Calculated properties

| Formula | Symmetry | System | Theory | Remark | r2SCAN NH3(g) dissociative chemisorption barrier [eV] |
|---|---|---|---|---|---|
| TbDy | P-6m2 | (0001) surface | r²SCAN | on the Dy side of (0001), with the saddle 0.25 eV below the gas | 0.00 |